Calculated properties

With optB88-vdW, we obtain for CrTiNa2S4 in P2/m, no. 10 (at the lattice parameters of Na2TiCrSe4) a magnetic moment of 0.50 μB/atom.
With r2SCAN meta-GGA, we obtain for Rh2NiPa in P4/mmm, no. 123 a sizes of spin moments (with spin-orbit coupling, Ni) of 0.30 μB and a net spin moment (with spin-orbit coupling) of 0.36 μB per formula unit.
Calculations on ZnHgO2 in R-3m, no. 166 with r2SCAN meta-GGA yield an electron Frohlich coupling of 0.776, an electron polaron binding of 38 meV, an electron polaron mass of 0.41 m_e and a mean longitudinal polar phonon of 50 meV.
With HSE06 hybrid DFT, we obtain for C6H9BrN4O in P-1, no. 2 a computed least direct gap of 4.38 eV and a computed band gap with spin-orbit coupling of 4.36 eV.
With r2SCAN+U, we obtain for TiMnGeO6 in P42nm, no. 102 a highest phonon frequency of 818 cm-1, a mean phonon frequency of 425 cm-1, a Debye temperature of the mean phonon frequency of 815 K, a widest phonon gap of 0 cm-1, a zero point energy of 79.0 meV/atom and an isochoric specific heat at 298 K of 0.582 J/(g K).
With r2SCAN+U, we obtain for CrSnVO6 in P42nm a distance to the next valence band of its spin of 0.00 eV.
Calculations on V(Cu) in CuLa3GeS7 in P63, no. 173 (in the growth limit that most favours this defect) with r2SCAN with HSE06 band edges yield a formation energy with Fermi level in mid gap of -0.12 eV.
Calculations on Er3LaS6 in P21/m, no. 11 with r2SCAN meta-GGA yield a hole mass (at 4° from [10−1]) of 0.33 m_e, a hole mass (along b) of 1.2 m_e and a hole mass (at 5° from [101]) of 1.7 m_e.